{"formula": "monoclinic Rb₃HoSc₂Te₆", "sg": "C2/m", "xc": "r2SCAN+rVV10 shifted to the HSE06 gap", "refractive index at 589 nm normal to the ab plane": 2.65, "index of refraction along b at a wavelength of 589 nm": 3.08, "refractive index along the a axis at 589 nm": 3.08}
{"formula": "BaSr3Sb2O", "sg": "I4mm", "xc": "r2SCAN+rVV10 shifted to the HSE06 gap", "n(E ⊥ c) at 589 nm": 3.13, "refractive index n_c at 589 nm": 3.14}
{"formula": "hexagonal Pb₅(PO₄)₃Br", "sg": "P6₃/m", "xc": "r2SCAN shifted to the HSE06 gap", "n(E ⊥ c) at 589 nm": 2.07, "refractive index n_c at 589 nm": 2.08}
{"formula": "monoclinic C₆H₈K₂O₈", "sg": "P2₁/c", "xc": "r2SCAN+rVV10 shifted to the HSE06 gap", "index of refraction along b at a wavelength of 589 nm": 1.56, "RI at 589 nm (7° from the c axis)": 1.60, "refractive index (589 nm, nearly ⊥ bc plane)": 1.66}